Simulation summary

r2SCAN+rVV10 and r2SCAN gives MgIn2Te2Se2 (C2) (remark: signs depend on the cell's orientation) a piezoelectric coefficient d14 of 1.7 pC/N, a piezoelectric coefficient d16 of -9.0 pC/N, a piezoelectric coefficient d21 of -3.9 pC/N, a piezoelectric coefficient d22 of -0.5 pC/N, a piezoelectric coefficient d23 of 5.0 pC/N and a piezoelectric coefficient d25 of 1.3 pC/N.
HSE06 gives Mn2ThO6 (manganese thorium oxide) (C2/m) a maximum absolute site-projected moment within Mn spheres of 2.58 μ_B.
r2SCAN+U predicts that Y2CuO4 (yttrium copper oxide) (Cmce) has a cell volume per atom of 12.6 A^3/atom.
r2SCAN gives K2Sn2O3 (potassium tin oxide) (I2_13) an average K vibrational frequency ωav of 127 cm⁻¹, an average Sn vibrational frequency ωav of 152 cm⁻¹ and an average O vibrational frequency ωav of 326 cm⁻¹.
r2SCAN+U predicts that Sr16Co7SnTe8O48 (P-1) has a K0 of 136 GPa.
PET-MAD-S 1.6 (machine-learned potential) predicts that Ga2AlPAs2 (I-4m2) has a lowest Γ-point phonon frequency excluding acoustic modes (imaginary reported as negative) of 85.40 cm⁻¹.
rVV10 gives C12H12N2Te2 (P-1) (pressure: 2 GPa) a hole eff. mass (directional harmonic avg.) of 0.860 m0.
r2SCAN gives Cu2Al2Se3S (C2) a lattice thermal conductivity along the most conductive direction at 300 K (BTE, r2SCAN) of 6.06 W/(m·K).
DD-RSH-CAM predicts that α-krypton difluoride (pressure: 2 GPa) has a computed lowest direct bandgap of 8.638 eV.
r2SCAN gives CuIn2S3Cl (R-3m) a valence-band separation Ev1 − Ev2 of 0.00 eV.
r2SCAN predicts that a neutral missing Cr atom in inverse trirutile Cr2WO6 (P4_2/mnm) (36-atom host supercell, chemical potentials taken from the elemental phases) (remark: not the ground state; doubtful) has a defect formation energy of 6.67 eV.
r2SCAN predicts that K2Pd3S4 (Fddd) has a per cent change in a-axis length for a unit-cell volume change of 1 per cent of 0.09, a percentage b-axis strain at 1% volumetric strain of 0.24 and an axial strain εc (%) at a volume strain of 1% of 0.67.
r2SCAN+rVV10 predicts that a tetragonal BiOBr(001)/tetragonal SnO(001) stack has a work per unit area to separate the interface into two free surfaces of 0.322 J m-2, a smallest cross-interface atomic separation of 3.90 angstrom and an interfacial dipole shift of -0.0874 eV.
r2SCAN predicts that SbB2O4F (P3_2) has an average on-site force constant of Sb of 230 N/m, an average on-site force constant of B of 508 N/m, an average on-site force constant of O of 363 N/m and an average on-site force constant of F of 208 N/m.
HSE06 + spin-orbit coupling gives electrons in pyrite-type MgSe2 (Pa-3) a thermoelectric power at 600 K and a carrier density of 1e+18 cm⁻³ of -709 uV/K, a thermoelectric power at 600 K and a carrier density of 1e+19 cm⁻³ of -511 uV/K, a thermoelectric power at 600 K and a carrier density of 1e+20 cm⁻³ of -315 uV/K and a thermoelectric power at 600 K and a carrier density of 1e+21 cm⁻³ of -136 uV/K.
r2SCAN+rVV10 gives monolayer InSe on Au(111) an unrelaxed work of separation W_sep of 0.536 J m-2, a monolayer–substrate separation of 2.80 angstrom, a work function Φ of the contact of 5.20 eV and a ΔE_vac on adding the sheet of -0.658 eV.